Simulation summary

formula & symmetry & theory & interband ε2 (3 eV) & interband ε2 (5 eV) \\
\hline
Pd$_{7}$Ga$_{2}$Sn & I4/mmm & r2SCAN & 11 & 5.2 \\